| crystal | symmetry | functional | result |
|---|---|---|---|
| TlPdCe | P-62m | r²SCAN | E above hull 0.0 meV/atom; cohesive energy (E<sub>coh</sub>) 4.08 eV atom⁻¹; DOS at E<sub>F</sub> 0.86 per eV per atom; γ<sub>bare</sub> 6.06 mJ/(mol K²); ρ<sub>calc</sub> 10.44 g/cm³; formation energy per atom including spin-orbit coupling -0.682 eV atom⁻¹ |
| Sc7CCl12 | R3 | r²SCAN | E above hull 0.0 meV/atom; cohesive energy (E<sub>coh</sub>) 4.73 eV atom⁻¹; DOS at E<sub>F</sub> 0.28 per eV per atom; γ<sub>bare</sub> 13.2 mJ/(mol K²); ρ<sub>calc</sub> 2.90 g/cm³ |